Simulation summary

r²SCAN run on tetragonal zirconium titanium silicide (Zr2TiSi2) [P4/mbm] finished: mean net atomic charge of Zr from Bader analysis = 1.26 e, mean net atomic charge of Ti from Bader analysis = 0.93 e, mean net atomic charge of Si from Bader analysis = -1.72 e
r2SCAN+rVV10 run on monoclinic Rb2Ba3Cu2Sb2S10 [C2/m], at 300 kelvin finished: lattice thermal conductivity = 0.59 W m⁻¹ K⁻¹, k_L (no isotope scattering) = 0.60 W m⁻¹ K⁻¹, polycrystalline lattice thermal conductivity (100 nm grain size) = 0.52 W m⁻¹ K⁻¹, lattice thermal diffusivity (D_lat) = 0.39 mm²/s, constant-volume heat capacity = 1.52 MJ/(m³ K), heat-capacity-weighted mean anharmonic linewidth relative to frequency (%) = 6.9
HSE run on tetragonal barium actinium manganese oxide (BaAcMnO4) [I4mm] finished: calculated VBM–CBM gap = 0.0 eV
SOGGA run on orthorhombic gold fluoride (AuF2) [Cmce], 2D form, 4-layer stack finished: work function φ = 6.2 eV
r2SCAN+rVV10 run on tetragonal calcium tungsten oxide (CaWO4) [I4_1/amd], (100) slab, 3.7 Å slab finished: specific surface energy = 0.6 J m⁻²
r2SCAN+rVV10 run on Fd-3m YRh2(110)/F-43m CdTe(110) stack finished: minimum atom–atom distance between film and substrate = 2.61 angstrom, interface dipole Δ = -0.238 eV
r²SCAN run on double perovskite Ba2YbRuO6 finished: mean atomic volume = 14 Å3/atom
r2SCAN with HSE06 band edges run on Sn contact to BeTe(001) (remark: this method failed a lab check: a barrier's change between two contacts on one III–V crystal; this method failed a lab check: a barrier's change between two nitrides or other such compounds on Si or Ge) finished: n-type Schottky barrier = 1.58 eV, p-type Schottky barrier = 0.833 eV
HSE run on monoclinic V3Sb(PO4)4 [Pm] finished: calculated smallest direct gap = 2.93 eV, calculated band gap including spin-orbit coupling = 2.81 eV
r2SCAN+U run on cubic copper chromium oxide (Cu3Cr4O12) [Im-3] finished: Bader volume averaged over Cu sites = 8.3 Å³, Bader volume averaged over Cr sites = 6.8 Å³, Bader volume averaged over O sites = 10.8 Å³
r²SCAN run on rhombohedral intermetallic Pt6Zn8Ga [R-3] finished: first-neighbor distance r(Pt–Zn) = 2.51 angstrom, first-neighbor distance r(Pt–Ga) = 2.55 angstrom
GGA-PBEsol run on Sc2Au2Zn3 [C2/m], -1.2% biaxial strain in the (100) plane finished: mean atomic volume = 17 Å3/atom
r2SCAN+rVV10 with HSE06 band edges run on monoclinic barium indium phosphide (Ba3In2P4) [C2/c], C replacing P, at (0.16, 0.09, 0.57), Wyckoff 8f, defect E_form minimized over allowed chemical potentials finished: formation energy ΔE_f with the Fermi level at the center of the bandgap = 2.96 eV
PET-OMat-S (machine-learned potential) run on orthorhombic Cu2ZnGeS4 [Ama2], -1.5% (100) biaxial strain finished: strain energy per atom = 2.009 meV/atom, mean in-plane stress σ_∥ (positive = tensile) = -1.111 GPa
r²SCAN run on Mg2CuGe [P21/m] finished: (ρλ)_max (worst transport axis) = 28.6 ×10⁻¹⁶ Ω m²
r²SCAN run on monoclinic lithium magnesium plutonium oxide (Li3Mg2PuO6) [C2/m] finished: net magnetic moment μ = 0.0 μB/atom
r²SCAN run on monoclinic rubidium cerium actinium oxide (Rb2CeAc2O6) [C2/m] finished: energy offset between the first and second valence bands = 0.04 eV
r²SCAN run on hexagonal lanthanum copper oxide (LaCuO2) [P6_3/mmc], at 300 kelvin finished: κ_L,a = 13 W m⁻¹ K⁻¹, b-direction phonon thermal conductivity k_ph = 13 W m⁻¹ K⁻¹, lattice thermal conductivity along the c axis = 16 W m⁻¹ K⁻¹
r2SCAN+rVV10 run on orthorhombic tantalum niobium antimonide (TaNb2Sb3) [Imm2] finished: formation energy per atom = -0.2 eV per atom
r²SCAN run on tetragonal intermetallic Pd5AgAu4 [P4/mmm] finished: abs. cross section per particle volume (small sphere in water, 400–700 nm) = 20 μm²/μm³, abs. cross section per particle volume (small sphere in water, 700–1350 nm) = 5.4 μm²/μm³
r2SCAN+U run on spinel ZnFeCrO4 [Imma] finished: maximum local magnetic moment = 4.00 μ_B, volume magnetization μ_0M = 0.32 T, energy of the lowest non-ferromagnetic order relative to the ferromagnetic state = -39 meV per magnetic atom
r2SCAN+rVV10 and r2SCAN run on triclinic C2H6K3O8P [P-1] finished: band center of the strongest IR absorption = 3178 1/cm, intensity of the strongest infrared line = 1806 km/mol, total IR intensity = 11938 km/mol, wavenumber of the highest-lying longitudinal polar phonon = 3578 1/cm
HISS run on W2Nb2CN3 [Amm2], on the lattice of Ta2Nb2CN3 finished: calculated VBM–CBM gap = 0.0 eV
PET-OMat-S (machine-learned potential) run on Ti3Co2RuSi3 [Cm] finished: frequency of the lowest Γ-point optical mode (negative values denote imaginary frequencies) = 106.2 1/cm
r2SCAN+U run on tetragonal potassium copper oxide (K3CuO2) [P4_12_12] finished: crystallographic density D_x = 2.90 g/cc, energy above the convex hull of competing phases = 8 meV/atom
HSE run on Rb3NdTm2Te6 [C2/m] (remark: 4f levels left out) finished: calculated smallest direct gap = 2.60 eV
HSE run on monoclinic Ga2Ge2O7(010) surface [C2/m], top layer Ga, then 2 O, from the bulk band edges finished: VBM depth below vacuum = 9.5 eV
HSE run on C-type Lu2Si2O7, Cl replacing O, crystallographic position 8j, x/a = 0.24, y/b = 0.15, z/c = 0.22 finished: (+/−) CTL above the VBM = 5.00 eV, (+/−) CTL below the CBM = 1.54 eV
r²SCAN run on MgZnRhO4 [Imma] finished: Néel temperature = 48 K, mean-field critical temperature = 67 K, spin-wave bandwidth = 52 meV
r2SCAN+rVV10 run on Pnma TaVO5(100)/R3m GeTe(11-20) stack finished: W_sep = 0.28 J m⁻², minimum atom–atom distance between film and substrate = 1.96 angstrom
r²SCAN run on rhombohedral Na2HfTeO6 [R-3] finished: mean net atomic charge of Na from Bader analysis = 0.89 e, mean net atomic charge of Hf from Bader analysis = 2.75 e, mean net atomic charge of Te from Bader analysis = 3.55 e, mean net atomic charge of O from Bader analysis = -1.35 e
EAM (force field) run on tetragonal intermetallic Ti3MoCo2Cu2 [P4mm] finished: mean atomic volume = 14 Å3/atom